Compound & Symmetry & Case & Theory & Remark & Result \\
\hline
NpSb$_{3}$S$_{6}$ & P2$_{1}$/m & - & r2SCAN+rVV10 & - & absolute value of the spin moment μ$_{S}$ at the Np site (SOC included) 3.49 Bohr magnetons \\
BiAgRb$_{2}$ & Cmcm & - & r²SCAN & - & r2SCAN gap without SOC 1.19 eV \\
Bi2MgSnO6 & R3 & - & r²SCAN & signs depend on the cell's orientation & r51 (ionic) 10.3 pm/V; r13 (ionic) 9.49 pm/V; r33 (ionic) 9.12 pm/V; r22 (ionic) 5.07 pm/V; r11 (ionic) 2.70 pm/V; r41 (ionic) 2.23 pm/V \\
CrZrSb & Pnma & - & HSE06 & - & enthalpy of formation -0.54 eV per atom \\
TaKS$_{5}$ & P2$_{1}$/c & Se$_{S}$ defect, site 4e at 0.45 0.08 0.05 & r2SCAN with HSE06 band edges & further charges may be stable & E(+/0) - E$_{VBM}$ 0.12 eV; E$_{CBM}$ - E(+/0) 2.30 eV \\
Pb$_{4}$CdTe$_{5}$ & I4/mmm & - & PET-OMat-S (machine-learned potential) & - & Hill shear modulus 17.54 GPa; isotropic Young's modulus in the Voigt–Reuss–Hill (VRH) scheme 45.74 GPa; stiffness matrix element C11 60.12 GPa; stiffness matrix element C12 37.28 GPa; stiffness matrix element C13 16.47 GPa; stiffness matrix element C33 88.89 GPa \\
SnAgPd$_{2}$ & P4/mmm & - & MACE-MPA-0 (machine-learned potential) & - & softest optical mode frequency at q = 0 (negative if unstable) 60.34 1/cm \\
SrCrP$_{2}$O$_{8}$ & C2/m & - & HSE06 & - & theoretical smallest direct band-gap energy E$_{g}$,dir 1.91 eV \\
Cu$_{2}$AgLi$_{3}$P$_{2}$S$_{8}$ & C2 & - & PET-OMat-S+D3(BJ) (machine-learned potential) & - & speed of sound (shear waves, polycrystal) 2.442 km s⁻¹; Debye temperature derived from elastic moduli 309.9 K \\
CuLa$_{3}$GeS$_{7}$ & P6$_{3}$ & neutral V$_{La}$ defect, La-rich & r²SCAN & - & formation enthalpy 9.43 eV \\
Li4Dy3TmS8 & R-3m & - & r²SCAN & - & E_above_hull 1 meV per atom; mass density 4.84 g/cm^3 \\
ZrNb4Ir5 & P4/mmm & - & r²SCAN & - & ω$_{p}$ 6.80 eV; Fermi-surface rms average of v$_{F}$ 6.02 ×10⁵ m/s; ρ$_{0}$ × λ 6.95 ×10⁻¹⁶ Ω m²; lowest plasma frequency ω$_{p}$ 6.24 eV; maximum plasma energy ħω_p 7.05 eV; resistivity × MFP along the best axis 6.21 ×10⁻¹⁶ Ω m² \\